Q: What does r2SCAN give for lanthanum zinc germanide (La$_{2}$ZnGe$_{3}$) (space group P6/mmm, no. 191)?
A: The theoretical electronic band gap is 0.0 eV.